Calculated properties

1. LiCl3·2H2O (space group P2/m): r2SCAN+rVV10 mass density 1.69 g/cc, energy above the convex hull of competing phases 49 meV atom⁻¹, energy of cohesion 3.14 eV/atom
2. SrMg$_7$P (space group I4mm, no. 107): DFT-PBEsol mass density 2.29 g/cc, density of states at the Fermi level 0.38 per eV per atom
3. NbS$_2$F$_2$ (space group P-1, no. 2): r2SCAN+D4 mass density 3.85 g/cc, energy above the convex hull of competing phases 16 meV atom⁻¹
4. NaBi$_3$Te$_2$ (space group P-3m1, no. 164): DFT-r2SCAN mass density 7.46 g/cc, energy above the convex hull of competing phases 89 meV atom⁻¹, energy of cohesion 2.42 eV/atom
5. La$_4$Pt$_3$Ge$_4$ (space group C2/m, no. 12): DFT-r2SCAN mass density 9.45 g/cc, energy of cohesion 5.47 eV/atom, density of states at the Fermi level 0.457 per eV per atom
6. LiPd4In3 (space group Im-3m): DFT-r2SCAN mass density 9.70 g/cc, energy above the convex hull of competing phases 4 meV atom⁻¹, energy of cohesion 3.75 eV/atom, density of states at the Fermi level 0.34 per eV per atom
7. HfTaSe (space group P4/mmm, no. 123): r2SCAN+rVV10 mass density 12.13 g/cc, energy of cohesion 6.76 eV/atom, density of states at the Fermi level 0.582 per eV per atom
8. TiWN$_2$ (space group P6$_3$/mmc, no. 194): DFT-r2SCAN mass density 10.92 g/cc, energy of cohesion 6.65 eV/atom, density of states at the Fermi level 0.31 per eV per atom
9. vanadium(IV) oxide (VO$_2$) (space group P6$_3$/m, no. 176): r2SCAN+U mass density 2.27 g/cc; vs measured: VO2 (P21/c): density = 4.65 g/cm³
10. KSrTiOsO6 (space group P4mm): r2SCAN+U mass density 6.39 g/cc, energy above the convex hull of competing phases 20 meV atom⁻¹
11. Li$_2$Mn$_2$OSe$_2$ (space group I4/mmm, no. 139): r2SCAN+rVV10 mass density 4.32 g/cc, energy of cohesion 3.99 eV/atom
12. ordered In$_2$Te$_{0.5}$Se$_{2.5}$ (space group P1, no. 1): r2SCAN+rVV10 mass density 5.38 g/cc, energy above the convex hull of competing phases 13 meV atom⁻¹, energy of cohesion 3.28 eV/atom
13. Pt2ZrSe6 (space group P-3m1): r2SCAN+rVV10 mass density 7.78 g/cc, energy above the convex hull of competing phases 2 meV atom⁻¹, energy of cohesion 4.64 eV/atom, density of states at the Fermi level 0.11 per eV per atom
14. AuSiAs (space group Pca2$_1$, no. 29): DFT-r2SCAN mass density 7.83 g/cc, energy of cohesion 3.66 eV/atom
15. RbBaInI$_4$ (space group I2$_1$2$_1$2$_1$, no. 24): r2SCAN+rVV10 mass density 4.81 g/cc, energy above the convex hull of competing phases 26 meV atom⁻¹, energy of cohesion 3.16 eV/atom
16. VCrH$_4$ (space group R-3m, no. 166): DFT-r2SCAN mass density 4.49 g/cc, energy above the convex hull of competing phases -22 meV atom⁻¹, energy of cohesion 3.08 eV/atom, density of states at the Fermi level 0.25 per eV per atom
17. Fe$_4$GaB$_4$ (space group Immm, no. 71): DFT-r2SCAN mass density 7.15 g/cc, energy above the convex hull of competing phases 45 meV atom⁻¹, energy of cohesion 5.33 eV/atom, density of states at the Fermi level 0.40 per eV per atom
18. Li$_4$AgI$_5$ (space group Cc, no. 9): DFT-PBE mass density 3.76 g/cc, energy above the convex hull of competing phases 1 meV atom⁻¹, energy of cohesion 2.60 eV/atom
19. Ca$_3$LaMn$_3$O$_9$ (space group P1, no. 1): r2SCAN+U mass density 4.64 g/cc, energy above the convex hull of competing phases 94 meV atom⁻¹
20. Cs2Na3(CN2)2(N3) (space group Fmm2): DFT-r2SCAN mass density 3.31 g/cc, energy above the convex hull of competing phases 53 meV atom⁻¹
21. Mn3Ir (space group P63/mmc): DFT-r2SCAN mass density 10.49 g/cc, energy above the convex hull of competing phases 28 meV atom⁻¹, energy of cohesion 4.54 eV/atom, density of states at the Fermi level 0.51 per eV per atom; vs measured: Mn3Ir (L12 (AuCu3 type), Pm-3m): density = 11070 kg/m³
22. TiMo$_2$C$_2$ (space group Pbcn, no. 60): DFT-r2SCAN mass density 7.56 g/cc, energy of cohesion 6.71 eV/atom, density of states at the Fermi level 0.43 per eV per atom
23. CaAuBi (space group P6$_3$/mmc, no. 194): DFT-r2SCAN mass density 9.03 g/cc, energy above the convex hull of competing phases 91 meV atom⁻¹, energy of cohesion 3.32 eV/atom, density of states at the Fermi level 0.06 per eV per atom
24. PbTeS$_3$ (space group Pnma, no. 62): r2SCAN+rVV10 mass density 5.82 g/cc, energy above the convex hull of competing phases 12 meV atom⁻¹, energy of cohesion 3.22 eV/atom